DFT results

| compound | symmetry | theory | result |
|---|---|---|---|
| 3R-WS2 | R3m | vdW-DF3-opt2 | energy per unit area required to peel a layer from the bulk 23.5 meV/Å² |
| Y4As3 | No. 166 | r2SCAN+rVV10 | energy per unit area required to peel a layer from the bulk 111.0 meV/Å²; per-atom exfoliation energy 228 meV per atom; N(E_F) of the monolayer 0.27 per eV per atom; work function W of the 2D sheet 3.33 eV; net moment μ_net of the free-standing layer 2.09 μB per formula unit |